K₂CrH₅ (potassium chromium hydride) [P4/mmm, #123] by r2SCAN+SOC (remark: not the ground state) -> magnetic moment per formula unit 3.00 μB
Cs₃Sr₂Ta₃O₁₀ (cesium strontium tantalum oxide) [P2₁/m, #11] by r2SCAN+rVV10 -> net magnetisation 0.00 μB per formula unit